{"formula": "ordered In1.5Al0.5O3", "sg": "R-3", "xc": "PBEsol, with HSE06's band energies", "weighted hole mobility μ(m*_DOS/me)^(3/2) [cm²/Vs]": 120, "ab-plane hole mobility μh for tetragonal, trigonal or hexagonal symmetry [cm²/Vs]": 3}
{"formula": "BaCoPaO5", "sg": "C2/c", "xc": "r2SCAN+U", "protactinium 5f occupation number per atom": 1.5, "band center ε_5f − E_VBM of occupied Pa states [eV]": -1.96, "oxygen 2p occupation number per atom": 4.9, "band center ε_2p − E_VBM of occupied O states [eV]": -2.19}
{"formula": "Ti2TcFe", "sg": "P4/mmm", "xc": "r2SCAN", "shear modulus of elasticity [GPa]": 64, "Young modulus [GPa]": 170}
{"formula": "C5H8LiNO4", "sg": "P1", "xc": "r2SCAN+rVV10 and r2SCAN", "remark": "signs depend on the cell's orientation", "e11 component of the piezoelectric stress tensor [C/m²]": -0.03, "e12 component of the piezoelectric stress tensor [C/m²]": 0.07, "e13 component of the piezoelectric stress tensor [C/m²]": 0.05, "e14 component of the piezoelectric stress tensor [C/m²]": 0.01, "e15 component of the piezoelectric stress tensor [C/m²]": 0.05, "e16 component of the piezoelectric stress tensor [C/m²]": -0.07}